Calculated properties

When InAl(BO3)2 (R-3) is calculated with r2SCAN, the pressure derivative of the band gap is 56.0 meV/GPa, the computed dE_g/d ln V is -10.7 eV, the computed slope of the minimum direct gap vs. ln(V/V0) is -10.8 eV and the bulk modulus −V(∂P/∂V) is 192 GPa. When SrTi2C2 (I4/mmm) is calculated with MACE-MPA-0 (machine-learned potential) (remark: without LO-TO splitting), the highest-frequency Γ mode without LO–TO splitting is 444 cm⁻¹. We ran PBEsol on the Zr-Co-Bi compound Zr3CoBi (P21/m, monoclinic) (remark: without LO-TO splitting) and found that its highest-frequency Γ mode without LO–TO splitting is 294 cm⁻¹. We ran r2SCAN on the (103) surface of lanthanum manganese iridium germanide LaMnIrGe2 (I-4m2, tetragonal) (half a layer of Mn termination above Ir and, on the other side, half a layer of Mn termination above Ge) and found that its surface energy γ̄ (mean of top and bottom surfaces) is 1.17 J/m2 and its average isotropic surface stress (positive = tensile) is 0.8 N/m. When the manganese cobalt germanide Mn3Co4Ge2 (P-3m1, trigonal) is calculated with HISS, the net magnetic moment μ is 2.14 μ_B/atom. We ran r2SCAN+rVV10 on the rubidium plutonium iodide RbPu3I8 (R-3m, rhombohedral) and found that its net magnetic moment μ is 1.42 μ_B/atom. When Ba2CuZn3 (Fmmm) is calculated with r2SCAN, the real part of the dielectric function at 633 nm is -12 and the imaginary part of the dielectric function at 633 nm is 9.8. We ran r2SCAN on the Mg-Ag-Ga-Al compound Mg2AgGa2Al2 (C2/m, monoclinic) and found that its absorption cross section per unit volume of a small sphere in water from 400 to 700 nm is 9.1 μm²/μm³ and its absorption cross section per unit volume of a small sphere in water from 700 to 1350 nm is 3.4 μm²/μm³.